Ga₂InN₃ (space group P6₃mc, hexagonal); PET-OMat-S (machine-learned potential); conventional cell volume (12 atoms) 158.0 Å³; volume per atom 13.17 Å³
Mn₆Ni₁₆Si₇ G-phase; PBE; volume of the conventional unit cell 1356 Å³; number of atoms in the cell 116; volume per atom 11.69 Å³
CaC₂ (space group I4/mmm, tetragonal); revTPSS; unit cell volume (6 atoms) 95.46 Å³
Na₂NiTiO₄ (space group P2/m, monoclinic); r²SCAN; volume of the unit cell 82.96 Å³; number of atoms in the cell 8
Cu₁₆MgHg₇Ge₈S₃₂ (space group Cm, monoclinic); r2SCANh; cell volume V 2533 Å³; number of atoms in the cell 128
LiCuSbO4 (space group P2/m); r²SCAN; unit cell volume 80.57 Å³; number of atoms in the cell 7
BaMgPtGe₂ (space group I4̄m2, tetragonal); PET-OMat-S (machine-learned potential); volume of the unit cell 226.4 Å³; number of atoms in the cell 10
Cu₂VTeS₃ (space group Cm, monoclinic); r2SCAN+D3(BJ); unit cell volume 304.6 Å³; number of formula units Z 2; volume per atom 21.76 Å³
Ba₃TaNb₅Si₄O₂₆ (space group Cm, monoclinic); r²SCAN; volume of the unit cell (Z = 2) 1101 Å³; volume per atom 14.12 Å³
NaOH (space group I4/m, tetragonal); PBE; volume of the conventional unit cell (24 atoms) 352.8 Å³; volume per atom 14.70 Å³
AgCuRh₂O₄ (space group R3̄m, rhombohedral); r²SCAN; unit cell volume (hexagonal axes, Z = 3) 293.3 Å³
SrAl₂ThO₆ (space group P4/mmm, tetragonal); r²SCAN; unit cell volume 107.0 Å³; number of formula units Z 1
BaCaAsH (space group P63mc); MACE-MPA-0 (machine-learned potential); unit-cell volume (Z = 2) 228.8 Å³
K2ZrGeS5 (space group Cmc21); r2SCAN+rVV10; volume of the conventional unit cell 913.7 Å³; number of formula units Z 4
InBN₂ (space group P6̄m2, hexagonal); LDA; volume of the conventional unit cell (Z = 1) 56.24 Å³
BaSn₂Sb₂ (space group R3̄m, rhombohedral); r²SCAN; conventional cell volume (hexagonal axes, 15 atoms) 523.0 Å³
MnPS₃ (space group C2/m, monoclinic); r²SCAN; unit cell volume (20 atoms) 429.8 Å³
Cs2HfS3 (space group P21/m); PET-MAD-S 1.6 (machine-learned potential); unit cell volume (12 atoms) 353.6 Å³
MgZn₄VO₆ (space group C2/m, monoclinic); r2SCAN+U; unit cell volume 234.0 Å³; number of formula units Z 2
VMn₄Ru (space group C2, monoclinic); r²SCAN; cell volume V 163.7 Å³; number of atoms in the cell 12
MgScSbO₅ (space group C2/c, monoclinic); r2SCAN+rVV10; unit cell volume (64 atoms) 728.3 Å³
Zn₅In₂S₈ (space group I4̄m2, tetragonal); r²SCAN; volume of the conventional unit cell (Z = 2) 648.6 Å³; volume per atom 21.62 Å³
MgTe (space group F-43m); rMS-RPBEl; unit cell volume 280.2 Å³; number of atoms in the cell 8; volume per atom 35.02 Å³
KICl2 (space group R-3m); r²SCAN; volume of the unit cell (hexagonal axes) 501.0 Å³; number of atoms in the cell 12; volume per atom 41.75 Å³
AlB₂N₃ (space group Cm, monoclinic); PET-MAD-S 1.6 (machine-learned potential); cell volume V (Z = 2) 103.0 Å³; volume per atom 8.581 Å³
Pd₇Au₂ (space group P3̄1m, trigonal); r²SCAN; unit cell volume 141.1 Å³; number of atoms in the cell 9; volume per atom 15.68 Å³
In₃P₂Sb (space group Imm2, orthorhombic); optB88-vdW; unit cell volume (Z = 2) 352.1 Å³
CaRuZn₂ (space group P4/mmm, tetragonal); PET-OMAD-S (machine-learned potential); volume of the conventional unit cell 67.50 Å³; number of atoms in the cell 4; volume per atom 16.87 Å³
Cs2KRbTe2Se4 (space group Cm); PET-OMAD-S (machine-learned potential); unit cell volume 687.8 Å³; number of atoms in the cell 20
InRuO₄ (space group P2/c, monoclinic); r²SCAN; unit cell volume 139.7 Å³; number of formula units Z 2
Sr₂ScMoO₆ (space group P2₁/c, monoclinic); r²SCAN; cell volume 257.2 Å³; number of formula units Z 2
zinc-blende CuCl (space group F-43m); PBE+SOC; unit cell volume (Z = 4) 159.5 Å³; volume per atom 19.94 Å³